formula	symmetry	functional	net moment [μB per atom]
IrCo4Al2	R3m	DFT-PBEsol	0.72
MgZn2Se3	Cc	r2SCAN+rVV10	0.00